Within r2SCAN+U ΔSCF, scaled to measurement, monoclinic TlLaP₂S₆ (P2₁/c) is found to have an energy of Ce³⁺'s lowest 4f-5d absorption of 3.36 eV and an energy of Ce³⁺'s 5d-4f emission of 2.84 eV.